## BeCdSn2As4 (I-42m), absolute temperature 300 K
r2SCAN+rVV10 results
median mean free path (MFP) of heat-conducting phonons: 210 nm
v_median of heat-carrying phonons: 2.1 km s⁻¹
median relaxation time of heat-carrying phonons: 75 ps

## CdZnSn2As4 (I-4), at 600 K
r2SCAN+rVV10 results
median mean free path (MFP) of heat-conducting phonons: 120 nm
v_median of heat-carrying phonons: 2.2 km s⁻¹
median relaxation time of heat-carrying phonons: 49 ps

## CaMg6ZnO8 (P4/mmm), absolute temperature 600 K
r2SCAN results
median mean free path (MFP) of heat-conducting phonons: 21 nm
v_median of heat-carrying phonons: 5.3 km s⁻¹
median relaxation time of heat-carrying phonons: 3.8 ps

## CdZn4S5 (P3m1), at 300 K
r2SCAN results
median mean free path (MFP) of heat-conducting phonons: 140 nm
v_median of heat-carrying phonons: 2.3 km s⁻¹
median relaxation time of heat-carrying phonons: 60 ps

## half-Heusler ZrIrSb, absolute temperature 300 K
r2SCAN results
median mean free path (MFP) of heat-conducting phonons: 49 nm
v_median of heat-carrying phonons: 2.4 km s⁻¹
median relaxation time of heat-carrying phonons: 21 ps

## PrHo3S6 (P21/m), at 600 K
r2SCAN results
median mean free path (MFP) of heat-conducting phonons: 19 nm
v_median of heat-carrying phonons: 2.2 km s⁻¹
median relaxation time of heat-carrying phonons: 8.8 ps

## BaPdO2 (Cmcm), absolute temperature 300 K
r2SCAN results
median mean free path (MFP) of heat-conducting phonons: 20 nm
v_median of heat-carrying phonons: 2.4 km s⁻¹
median relaxation time of heat-carrying phonons: 9.6 ps

## BaGaF5 (P2_12_12_1), absolute temperature 300 K
r2SCAN results
median mean free path (MFP) of heat-conducting phonons: 9.5 nm
v_median of heat-carrying phonons: 2.1 km s⁻¹
median relaxation time of heat-carrying phonons: 4.0 ps

## SrMgCoF6 (P-31c), absolute temperature 300 K
r2SCAN+U results
median mean free path (MFP) of heat-conducting phonons: 21 nm
v_median of heat-carrying phonons: 2.7 km s⁻¹
median relaxation time of heat-carrying phonons: 6.9 ps

## AgZnTe2 (I-42d), absolute temperature 300 K
r2SCAN+rVV10 results
median mean free path (MFP) of heat-conducting phonons: 32 nm
v_median of heat-carrying phonons: 1.3 km s⁻¹
median relaxation time of heat-carrying phonons: 23 ps

## Sr2Bi2Te5 (P-3m1), absolute temperature 300 K
r2SCAN+rVV10 results
median mean free path (MFP) of heat-conducting phonons: 21 nm
v_median of heat-carrying phonons: 1.3 km s⁻¹
median relaxation time of heat-carrying phonons: 14 ps

## LuInO3 (P63cm), at 300 K
r2SCAN results
median mean free path (MFP) of heat-conducting phonons: 110 nm
v_median of heat-carrying phonons: 2.7 km s⁻¹
median relaxation time of heat-carrying phonons: 28 ps

## CaBiGaB2O7 (Cmm2), at 600 K
r2SCAN results
median mean free path (MFP) of heat-conducting phonons: 7.9 nm
v_median of heat-carrying phonons: 2.7 km s⁻¹
median relaxation time of heat-carrying phonons: 2.1 ps

## CaVP2O7 (P-1), absolute temperature 600 K
r2SCAN+U results
median mean free path (MFP) of heat-conducting phonons: 3.4 nm
v_median of heat-carrying phonons: 3.1 km s⁻¹
median relaxation time of heat-carrying phonons: 1.1 ps

## SrIn2P2 (P6_3/mmc), absolute temperature 300 K
r2SCAN+rVV10 results
median mean free path (MFP) of heat-conducting phonons: 68 nm
v_median of heat-carrying phonons: 2.4 km s⁻¹
median relaxation time of heat-carrying phonons: 34 ps

## L-antimony(III) oxyfluoride, absolute temperature 300 K
r2SCAN+rVV10 results
median mean free path (MFP) of heat-conducting phonons: 5.5 nm
v_median of heat-carrying phonons: 2.2 km s⁻¹
median relaxation time of heat-carrying phonons: 2.4 ps